(021)-oriented Co2 Te2 Y5 surface (Cmcm)
functional: r2SCAN
specific surface energy: 0.82 J m⁻²

Ba1 Cr2 Te4 (Pmmn)
functional: r2SCAN
atomic volume: 32.8 A^3/atom